MgSc2Pd3 [P4/mmm] was studied in PBEsol, where its unit cell volume (6 atoms) equals 101.1 Å³. Within PBE, AlGaIn2O4 [P312] is found to have a volume of the conventional unit cell of 304.1 Å³ and a number of formula units Z of 3.